Simulation summary

We ran HSE06 on triclinic Li4FeO4 (space group P-1) and found that its maximum magnitude of the atomic-sphere moment μ(Fe) is 3.06 μ_B and its maximum magnitude of the atomic-sphere moment μ(O) is 0.17 μ_B.
When rhombohedral Y6CmO12 (space group R-3) is calculated with r2SCAN shifted to the HSE06 gap, the n(E ⊥ c) at 589 nm is 2.51 and the nc(589 nm) is 2.45.
We ran r2SCAN+rVV10 on orthorhombic C4H7InO5 (space group Cmcm) (remark: has imaginary modes; without LO-TO splitting) and found that its maximum zone-center phonon frequency (no LO-TO splitting) is 3843 cm-1.
When TaFePd14 (space group P4/mmm) is calculated with r2SCAN, the atomic volume is 14.9 A^3/atom.
When monoclinic C8H6N4O2 (space group P2_1/c) is calculated with r2SCAN+rVV10, the CBM effective mass is 7.10 m0.
When monoclinic Cs2Y2PaSe6 (space group C2/m) is calculated with HSE06, the computed band gap is 2.11 eV.
We ran r2SCAN with HSE06 band edges on a Dy-for-Na substitution (Dy_{Na}) in orthorhombic Na2PtSe2 (space group Cmc2_1) (site 4a at 0 0.06 0) (remark: further charges may be stable; 4f levels left out) and found that its (+1/+2) CTL above the VBM is 1.34 eV, its (+1/+2) CTL below the CBM is 0.48 eV, its (0/+1) CTL above the VBM is 1.70 eV and its (0/+1) CTL below the CBM is 0.13 eV.
We ran MS-PBEl on a Ni-for-vanadium substitution (Ni_{V}) in cubic VCo3 (space group Pm-3m) (1 in 8) (remark: doubtful) and found that its density of states N(E) averaged over approximately EF ± 0.4 eV is 0.753 states/eV per atom, its spin polarisation in the vicinity of the Fermi level is -72.72 %, its total spin magnetic moment of the cell is 19.15 μ_B and its maximum atom-resolved spin moment is 1.323 μ_B.
When tetragonal NaInTe2 (space group I4/mcm) is calculated with revPBE+D3, the enthalpy of formation is -0.58 eV/atom.
When monoclinic MoO(PO4) (space group Cc) (at 600 K) is calculated with r2SCAN+U, the 50% quantile of the κL-weighted phonon frequency distribution is 67 cm-1 and the 90% quantile of the κL-weighted phonon frequency distribution is 313 cm-1.
We ran r2SCAN on tetragonal TiMnAl6 (space group P4/mmm) and found that its K0 is 109 GPa.
When a vacancy on the B sublattice (V_{B}) in cristobalite-type boron orthophosphate (in the growth that favours it most) is calculated with r2SCAN with HSE06 band edges (remark: further charges may be stable), the energy of formation for net charge +1 with the electron chemical potential at the VBM is 3.49 eV, the energy of formation for net charge 0 with the electron chemical potential at the VBM is 5.77 eV, the energy of formation for net charge -2 with the electron chemical potential at the VBM is 12.19 eV and the energy of formation for net charge -3 with the electron chemical potential at the VBM is 17.95 eV.
When K2CuFe(CN)6 (space group C2/m) is calculated with HSE06, the computed direct band gap is 3.24 eV.
We ran LDA on orthorhombic In2Ga2AlSb5 (space group Imm2) (remark: doubtful: it includes the strain energy of another functional's geometry) and found that its enthalpy of formation is -0.13 eV/atom.
We ran r2SCAN on CaRhO6I (space group P312) and found that its lowest q = 0 optical phonon frequency ν_opt (minus sign if imaginary) is 182.0 cm-1, its orientationally averaged electronic relative permittivity εr,∞ is 4.603, its n∞ (orientational average) is 2.146 and its linear birefringence (e-ray index minus o-ray index) is -0.524.
When tetragonal Sr2MgAg3Al4 (space group P-4m2) is calculated with r2SCAN, the ħω_p is 5.38 eV, the root-mean-square Fermi velocity is 6.92 ×10⁵ m/s, the electrical resistivity times electron MFP is 12.2 ×10⁻¹⁶ Ω m², the min. plasma freq. is 4.49 eV, the largest intraband plasma frequency is 5.77 eV and the resistivity–mean free path product along the best axis is 10.3 ×10⁻¹⁶ Ω m².